First-principles data

## Mg4Ta2O9 (space group P-3c1), ordered, space group P-3c1, 17% unlike pairs
HSE06@PBE results
calculated lowest direct band-gap energy E_dir: 4.303 eV

## VSb3(PO4)6 (space group R3)
r2SCAN+U results
E_hull: 0.0 meV per atom
mass density: 3.68 g/cm³
ΔH_f (incl. SOC): -2.219 eV per atom

## InCrTe4 (space group C2/m)
r2SCAN+rVV10 results
density of states at the Fermi level with spin-orbit coupling: 0.53 per eV per atom

## ordered Hg0.75Cd0.25Se (space group Pmn21)
HSE06 results
calculated minimum direct band gap: 0.29 eV
calculated SOC-corrected band gap: 0.17 eV
calculated SOC-corrected minimum direct gap: 0.17 eV